First-principles data

La13Gd3O24 in C2 (at 600 K) was studied in r²SCAN, where its lattice thermal conductivity equals 3.2 W/(m K), its isotopically pure lattice thermal conductivity equals 3.2 W/(m K), its lattice thermal conductivity in 100 nm grains equals 2.3 W/(m K), its lattice thermal diffusivity equals 1.4 mm²/s, its isochoric heat capacity equals 2.23 MJ/(m³ K) and its heat capacity weighted anharmonic linewidth percent of frequency equals 5.1. MoZr2C3 in P3m1, trigonal was studied in PET-OMat-S (machine-learned potential), where its bulk modulus equals 157 GPa. Within r2SCAN+U, NaMg2TiF8 in Cmmm, orthorhombic is found to have an electron density of states mass of 12 m_e, an effective density of conduction states at 300 K of 9.9e+20 per cm³, a distance to the next conduction band of its spin of 0.00 eV, a distance to the conduction bottom of the other spin of 0.68 eV, a hole mass of 26 m_e and a hole density of states mass of 11 m_e. Within r²SCAN, Mg3IrSi3 in C2/m is found to have a unscreened plasma energy of free electrons of 4.07 eV, a least unscreened plasma energy over polarisations of 3.02 eV, a lowest plasmon of 17.10 eV, a sunlight absorbed by an opaque piece of 46 %, a daylight through a 10 nm film of 25 % and a width of hyperbolic range of 0.00 eV. Within HSE06, P incorporated on the N sublattice in LaIr2B2N in I4/mmm, tetragonal (1 out of 5) is found to have a substitution energy of 1.74 eV. Within r²SCAN, Sr2Ag3US6 in C2/m, monoclinic is found to have an energy above hull of 7 meV/atom, a cohesive energy of 4.28 eV/atom, a density of 5.45 g/cm³ and a formation energy with spin-orbit coupling of -1.338 eV/atom. Within HSE06 + spin-orbit coupling, conduction electrons in Sr2InTaO6 in Fm-3m, cubic is found to have a Seebeck coefficient at 900 K (doping 1e+18 per cm³) of -856 μV/K, a Seebeck coefficient at 900 K (doping 1e+19 per cm³) of -658 μV/K, a Seebeck coefficient at 900 K (doping 1e+20 per cm³) of -460 μV/K and a Seebeck coefficient at 900 K (doping 1e+21 per cm³) of -265 μV/K. Ni on Be's site in Be2TeSe in I-42d was studied in r2SCAN with HSE06 band edges, where its zero phonon line (hole capture at charge -1) equals 1.73 eV, its relaxation energy (hole capture at charge -1) equals 0.18 eV, its mean phonon energy (hole capture at charge -1) equals 46 meV, its lower bound on the Huang Rhys factor (hole capture at charge -1) equals 3.9, its classical barrier to nonradiative capture (hole capture at charge -1) equals 3.31 eV and its emission peak if radiative (hole capture at charge -1) equals 1.55 eV. CrRh7 in Fm-3m, cubic was studied in r2SCAN + spin-orbit coupling, where its orbital moments (spins along a, Cr) equals 0.011 μB. PdSiSe3 in C2/m, monoclinic (600 K) was studied in r2SCAN+rVV10, where its lattice thermal conductivity (a) equals 0.51 W/(m K), its lattice thermal conductivity (b) equals 10 W/(m K) and its lattice thermal conductivity (c) equals 0.63 W/(m K). Cu2PtSi in Imm2, orthorhombic was studied in r²SCAN, where its colour CIELAB (L*) equals 80, its colour CIELAB (a*) equals 1, its colour CIELAB (b*) equals 7 and its colour CIELAB (C*) equals 7. Ca2MnRhO6 in P21/m, monoclinic (600 K) was studied in r2SCAN+U, where its lattice thermal conductivity within one 100 nm grain (a) equals 2.8 W/(m K), its lattice thermal conductivity within one 100 nm grain (b) equals 3.3 W/(m K) and its lattice thermal conductivity within one 100 nm grain (c) equals 3.0 W/(m K). Sr2Ca3P4 in P21/c, monoclinic was studied in r²SCAN, where its electrons per atom (filled shells, P 3p) equals 4.7 and its band centre from the valence band top (filled shells, P 3p) equals -1.71 eV. Within r²SCAN, La2IrGa in P21/m, monoclinic is found to have a mean Bader basin volume (La) of 24.6 Å³, a mean Bader basin volume (Ir) of 29.9 Å³ and a mean Bader basin volume (Ga) of 26.3 Å³. Within r²SCAN, Sr2AlNbO6 in Fm-3m, cubic is found to have a nearest neighbours (Al–O) of 1.91 Å, a nearest neighbours (Nb–O) of 1.98 Å and a nearest neighbours (Sr–O) of 2.75 Å. Within r2SCAN+rVV10, Nb2Te3 in C2/m (at 600 K) is found to have a median speed (heat carriers along the worst direction) of 0.92 km/s and a median lifetime (heat carriers along the worst direction) of 4.5 ps. Bi2Ir in Fm-3m was studied in LDA, where its density of states within about 0.2 eV of the Fermi level equals 0.519 states/eV per atom, its mean Fermi velocity equals 7.634 10⁵ m/s, its shear modulus (Hill average) equals 37.03 GPa, its Young's modulus (Hill average) equals 100.7 GPa, its elastic constant C11 equals 198.6 GPa and its elastic constant C12 equals 80.53 GPa. Within r²SCAN, Au8Ga2Ge in C2/m, monoclinic is found to have an electrons per atom (filled shells, Au 5d) of 9.7, a band centre from the Fermi level (filled shells, Au 5d) of -4.62 eV, an electrons per atom (filled shells, Ga 4s) of 1.4, a band centre from the Fermi level (filled shells, Ga 4s) of -6.54 eV, an electrons per atom (filled shells, Ga 4p) of 2.2 and a band centre from the Fermi level (filled shells, Ga 4p) of -4.22 eV. Within HSE06 + spin-orbit coupling, electrons in RbH5P2O8 in C2/c is found to have a Seebeck coefficient at 900 K (doping 1e+18 per cm³) of -550 μV/K, a Seebeck coefficient at 900 K (doping 1e+19 per cm³) of -354 μV/K and a Seebeck coefficient at 900 K (doping 1e+20 per cm³) of -169 μV/K. Within PBEsol+DMFT, Ni4Au in R-3m, rhombohedral (at 2 GPa) is found to have a largest lasting moment of a d shell in the paramagnet of 0.398 μB, a largest instantaneous moment of a d shell of 1.042 μB and a mass enhancement of the quasiparticles of 2.683. Ge incorporated on the Al sublattice in In2AlSb3 in P1, triclinic (1 out of 6) was studied in HSE06, where its density of states within about 0.4 eV of the Fermi level equals 0.346 states/eV per atom. Ti2MnGa2 in P4/mbm, tetragonal was studied in r²SCAN, where its permittivity at 633 nm (ε1) equals 2.7 and its permittivity at 633 nm (ε2) equals 23. Within r2SCAN+rVV10, Cs2LaGaCl6 in Fm-3m, cubic is found to have an energy above hull of 117 meV/atom, a cohesive energy of 3.88 eV/atom and a density of 3.24 g/cm³. Within HSE06, Mn incorporated on the La site in non-crystalline La–O (40 at.% La and 60 at.% O) (site-averaged) (remark: this method missed its lab check; a learned potential made the glass; only 3 of 6 sites gave a value) is found to have a vertical level above valence band (charge +1 to +2) of -0.07 eV, a vertical level below conduction band (charge +1 to +2) of 4.92 eV, a vertical level above valence band (charge 0 to +1) of 0.25 eV and a vertical level below conduction band (charge 0 to +1) of 4.46 eV. HfS3 in P21/m, monoclinic was studied in r2SCAN+rVV10, where its mean Bader charge (Hf) equals 2.18 e and its mean Bader charge (S) equals -0.73 e. LaAcI5 in P21/m was studied in r2SCAN+rVV10, where its volume equals 41.6 Å³/atom. Within HSE06, a pair made of Be incorporated on the Al sublattice and Be incorporated on the Al sublattice in AlAs is found to have a transition level above valence band (0/-1) of 0.34 eV, a transition level below conduction band (0/-1) of 1.76 eV, a transition level above valence band (-1/-2) of 0.40 eV and a transition level below conduction band (-1/-2) of 1.69 eV. Within r2SCAN+rVV10, C12H14BiBr5N2 in P21/c, monoclinic is found to have a hole mass (along a) of 0.42 m_e, a hole mass (along b) of 3.5 m_e and a hole mass (normal to the ab plane) of 9.3 m_e. Sc2Pt4GeSi in Amm2, orthorhombic was studied in r²SCAN, where its electrons per atom (filled shells, Ge 4p) equals 3.0, its band centre from the Fermi level (filled shells, Ge 4p) equals -4.65 eV, its electrons per atom (filled shells, Si 3p) equals 2.9 and its band centre from the Fermi level (filled shells, Si 3p) equals -4.85 eV. Ag3AuZn2 in C2/m, monoclinic was studied in r²SCAN, where its mean interband ε2 from 800 to 2500 nm equals 37. Within r2SCAN+rVV10, Ba2GaBi5 in I4mm is found to have a formation energy of -0.52 eV/atom. Ba4CrSn3O12 in Im-3m, cubic was studied in r2SCAN+U, where its sizes of spin moments (with spin-orbit coupling, Cr) equals 1.78 μB and its net spin moment (with spin-orbit coupling) equals 2.00 μB per formula unit.